First-principles data

When CrNi6In in P4/mmm is calculated with r2SCAN, the magnetic moment on the chromium atom is 2.33 μ_B.

When Sc2Co3Cu in No. 166 is calculated with r2SCAN, the magnetic moment on the scandium atom is -0.31 μ_B and the magnetic moment on the cobalt atom is 1.60 μ_B.

When Sc6Ga2C in No. 225 is calculated with r2SCAN, the magnetic moment on the scandium atom is 0.09 μ_B and the magnetic moment on the carbon atom is -0.05 μ_B.

When HfNi12Al3 in No. 123 is calculated with r2SCAN, the magnetic moment on the hafnium atom is -0.04 μ_B.

We ran r²SCAN+rVV10 on C22H26Br2CuN2O4 in No. 2 and found that its magnetic moment on the nitrogen atom is 0.05 μ_B and its magnetic moment on the copper atom is 0.64 μ_B.

When FeReBr7 in No. 7 is calculated with r²SCAN+U+rVV10, the magnetic moment on the iron atom is 3.85 μ_B and the magnetic moment on the rhenium atom is -1.76 μ_B.

When CsBaMoF6 in No. 74 is calculated with r²SCAN+U, the magnetic moment on the molybdenum atom is 1.72 μ_B.

We ran r2SCAN on Ra6EuCl2F12 in P-6 and found that its magnetic moment on the europium atom is 6.73 μ_B.

We ran r²SCAN+rVV10 on RbPa2S5 in No. 71 and found that its magnetic moment on the protactinium atom is 0.45 μ_B.

When Li2CaMnCl8 in P-1 is calculated with r²SCAN+U+rVV10, the magnetic moment on the manganese atom is 3.16 μ_B.

When ScTi3Ni4 in No. 166 is calculated with r2SCAN, the magnetic moment on the scandium atom is 0.04 μ_B.

We ran r2SCAN on LaMg2InSi in No. 107 and found that its magnetic moment on the lanthanum atom is 0.09 μ_B.

When Sr5In2Bi in No. 140 is calculated with r2SCAN, the magnetic moment on the indium atom is 0.10 μ_B and the magnetic moment on the bismuth atom is 0.05 μ_B.

When Ti2PtAgAl2 in No. 187 is calculated with r2SCAN, the magnetic moment on the titanium atom is 0.66 μ_B, the magnetic moment on the platinum atom is 0.05 μ_B and the magnetic moment on the silver atom is 0.03 μ_B.

When Ca2La3Bi3 in P63/mcm is calculated with r²SCAN+rVV10, the magnetic moment on the calcium atom is 0.13 μ_B, the magnetic moment on the lanthanum atom is 0.18 μ_B and the magnetic moment on the bismuth atom is -0.04 μ_B.

We ran r2SCAN on Fe2Pd9Cu in No. 123 and found that its magnetic moment on the iron atom is 3.55 μ_B.